Calculated properties

Calculations on Rb2Co2NiS4 (Fmmm) with r²SCAN+rVV10 yield a unit-cell volume (36 atoms) of 772.4 Å³ and a volume per atom of 21.46 Å³.
Calculations on ZnHgSe₂ (P-4m2) with Stillinger-Weber (force field) yield a unit-cell volume of 202.7 Å³, a number of atoms in the cell of 8 and a volume per atom of 25.33 Å³.
Calculations on CaPt (Pnma) with r2SCAN meta-GGA yield a unit-cell volume (Z = 4) of 182.4 Å³.
With HSE06+D3, we obtain for hexagonal yttrium monoaluminate (P6₃/mmc) a unit-cell volume (10 atoms) of 114.5 Å³.
With r²SCAN+rVV10, we obtain for HfZrGeSiO₈ (I-4) a unit-cell volume of 240.8 Å³, a number of formula units Z of 2 and a volume per atom of 10.03 Å³.
Calculations on GdYPb (P63/mmc) with r2SCAN meta-GGA yield a unit-cell volume (6 atoms) of 173.1 Å³.
With r²SCAN+rVV10, we obtain for Ag5Te3 (I4/mcm) a unit-cell volume (32 atoms) of 779.5 Å³.
Calculations on Te₃I₄Br₄ (C2/m) with optB86b-vdW yield a unit-cell volume of 842.8 Å³ and a number of formula units Z of 2.
Calculations on CrTa₄NbB₆ (P2/m) with DFT (PBEsol) yield a unit-cell volume (Z = 1) of 136.6 Å³ and a volume per atom of 11.38 Å³.
With PET-OMat-S (machine-learned potential), we obtain for Li₉NS₃ (Pm-3m) a unit-cell volume (Z = 1) of 166.5 Å³ and a volume per atom of 12.81 Å³.
With r²SCAN+rVV10, we obtain for Sc6InGa2S3 (C2/m) a unit-cell volume (Z = 2) of 469.4 Å³.
Calculations on ZnTaNi₂ (P4/mmm) with PET-OMat-S (machine-learned potential) yield a unit-cell volume (Z = 1) of 52.82 Å³.
With PET-OMat-S (machine-learned potential), we obtain for Sr₂Pd₂Au₂Si₃Ge (C2) a unit-cell volume of 397.5 Å³ and a number of formula units Z of 2.
With MACE-MPA-0 (machine-learned potential), we obtain for TiRuO₃ (R3c) a unit-cell volume (hexagonal axes, Z = 6) of 313.2 Å³.
With r²SCAN+U+rVV10, we obtain for Fe₃Si₄O₁₀Cl₂ (P-1) a unit-cell volume (Z = 1) of 232.6 Å³.
Calculations on Sc₂TiRu₃ (P4/mmm) with r2SCAN meta-GGA yield a unit-cell volume (6 atoms) of 93.66 Å³.